Calculated properties

Calculations on Y substituting for Sc in CaScCuS3 [Cmcm] (1 in 6) with hybrid DFT (HSE06) yield a substitution energy of -0.5 eV. With DFT (LDA), we obtain for S substituting for N (site 2 of 4) in Y6ScGaN8 [R-3m] (1 in 24) (remark: doubtful: it includes the strain energy of another functional's geometry) a substitution energy of 0.3 eV. With DFT-PBEsol, we obtain for Zr_Hf in HfNb2P [Cmcm, no. 63] (1 in 6) a substitution energy of -0.1 eV. Calculations on W_Ti in D022 titanium trialuminide [I4/mmm, no. 139] (1 in 9) with r²SCAN+SOC yield a substitution energy of 0.8 eV. With TM, we obtain for V substituting for Si in AlSiCN [P3m1] (1 in 18) (remark: doubtful: it includes the strain energy of another functional's geometry) a substitution energy of 2.4 eV. Calculations on Pb_Al (next to 2 N) in Al3NP2 [Imm2, no. 44] (1 in 27) with hybrid DFT (HSE06) yield a substitution energy of 3.0 eV. Calculations on Cu substituting for Ag in RhAgTe4 [P2/m] (1 in 4) with DFT (LDA) (remark: doubtful: it includes the strain energy of another functional's geometry) yield a substitution energy of 0.1 eV. Calculations on Bi_Sb in silver antimonate (AgSbO3) [C2/m, no. 12] (1 in 6) with DFT (r2SCAN) yield a substitution energy of 2.5 eV. With DFT-PBEsol, we obtain for S_O in Sn2OF5 [C2/m, no. 12] (1 in 4) a substitution energy of 2.9 eV. Calculations on Cu substituting for Co (next to 12 Co) in IrCo7 [Fm-3m] (1 in 28) with DFT (r2SCAN) yield a substitution energy of 0.3 eV. Calculations on Pb_Al (site 2 of 5) in La2AuAl7 [P4mm, no. 99] (1 in 28) with optB88-vdW (remark: doubtful: it includes the strain energy of another functional's geometry) yield a substitution energy of 1.1 eV. With SevenNet-0 (machine-learned potential), we obtain for Ir_Ge in Bi2Ge3O9 [P63/m, no. 176] (1 in 6) a substitution energy of 4.2 eV. Calculations on Pb_Sb in MgAgAs-type LuPtSb (1 in 8) with mBEEF yield a substitution energy of 1.0 eV. With DFT-PBEsol, we obtain for Zn substituting for Ga (site 1 of 3) in InGa5P4As2 [C222] (1 in 10) a substitution energy of 0.8 eV. Calculations on Al_Pt (11-fold site) in LaPt6Ge3Si [P-6m2, no. 187] (1 in 18) with DFT (r2SCAN) yield a substitution energy of 0.8 eV. With DFT (r2SCAN), we obtain for Ga_Zn (site 1 of 3) in Sr4Zn3Si [Pmm2, no. 25] (1 in 12) a substitution energy of -0.6 eV. With DFT (LDA), we obtain for Te_S in ordered Cs2S0.5Se0.5 [R-3m, no. 166] (1 in 4) (remark: doubtful: it includes the strain energy of another functional's geometry) a substitution energy of 0.3 eV. With SevenNet-l3i5 (machine-learned potential), we obtain for Al_Si (5-fold site) in Sr2Au4ZnSi3 [C222, no. 21] (1 in 9) a substitution energy of -0.3 eV.